Within r²SCAN, monoclinic CSi3O8 (space group C2/m, no. 12) is found to have an average electron effective mass of 0.68 m0.

dolomite (CaMgC2O6) was studied in r²SCAN, where its average electron effective mass equals 1.94 m0.

Within PBE+D3(BJ), rutile MgF2 (uniaxially strained by -2% along [001]) is found to have an average electron effective mass of 0.53 m0.

Within PBEsol, delafossite ScCuO2 (space group R-3m, no. 166) (+1% equibiaxial strain in (10-10)) (remark: doubtful) is found to have an average electron effective mass of 0.67 m0.

rock-salt BaS (space group Fm-3m, no. 225) (+0.75% equibiaxial strain in (111)) was studied in GLLB-SC, where its average electron effective mass equals 0.47 m0.

Within r²SCAN+rVV10, tetragonal AlCrTe2 (space group I-42d, no. 122) is found to have an average electron effective mass of 0.35 m0.

wulfenite (PbMoO4) was studied in r²SCAN, where its average electron effective mass equals 1.02 m0.

tetragonal AlBN2 (space group P-4m2, no. 115) was studied in PBE+D3(BJ), where its average electron effective mass equals 0.42 m0.